CaLa2Zn4Si4 (space group #71)
functional: r2SCAN
DOS at EF: 0.42 per eV per atom

La2Bi2In2O (space group #139)
functional: HSE06
formation energy from the elements: -0.70 eV/atom

SrTb2S4 (space group #62)
functional: r2SCAN
ratio of bulk to shear moduli (K/G): 1.85
vl: 4.56 km s⁻¹
S-wave velocity VS: 2.56 km s⁻¹
average sound velocity: 2.85 km s⁻¹
ΘD: 290 K
κ_min: 0.63 W m-1 K-1

LaPdSi (space group I41md), +0.75% uniaxial strain along [110]
functional: r2SCAN
mean atomic volume: 22.5 Å3/atom

LiMnBr4 (space group #2)
functional: r²SCAN+U+rVV10 shifted to the HSE06 gap
long-wavelength index of refraction: 2.29
high-frequency dielectric constant: 5.22
n(589 nm): 2.35
long-wavelength birefringence: 0.518
birefringence at 589 nm: 1.282
E_onset (direct absorption, α = 1/μm): 1.64 eV

Pt2CuGe (space group #63)
functional: r2SCAN
plasma frequency ωp: 6.21 eV
RMS Fermi velocity: 8.46 ×10⁵ m/s
product of resistivity and mean free path: 11.3 ×10⁻¹⁶ Ω m²
smallest intraband plasma frequency: 5.35 eV
largest principal plasma frequency: 6.67 eV
ρ × λ (best axis): 9.67 ×10⁻¹⁶ Ω m²

Pd2HfSb (space group #123)
functional: r2SCAN
interband ε2 averaged over 800–2500 nm: 17

BaEuZnS3 (space group #63)
functional: r²SCAN+rVV10
mean atomic volume: 25.2 Å3/atom

Cs2ScAgCl6 (space group #225)
functional: PBEsol
hole conductivity effective mass (directional harmonic mean): 0.846 m_e

Ca4Te3S (space group #13)
functional: r²SCAN+rVV10 and r²SCAN
frequency of the strongest IR mode: 201 cm^-1
highest infrared intensity among the vibrational modes: 539 km/mol
total infrared intensity: 2606 km/mol
highest polar LO phonon frequency: 265 cm^-1

Zn2GaO2N (space group #36), free carriers (electrons)
functional: HSE06 + SOC
thermopower at 900 K for a doping level of 1e+18 cm⁻³: -447 uV/K
thermopower at 900 K for a doping level of 1e+19 cm⁻³: -254 uV/K
thermopower at 900 K for a doping level of 1e+20 cm⁻³: -96 uV/K

Ba3Pt2O9 (space group R-3c)
functional: r2SCAN
formation energy from the elements: -1.62 eV/atom